Cu3Ni2Co2 (R-3m) was studied in DFT (r2SCAN), where its ΔE_f equals 0.0 eV atom⁻¹.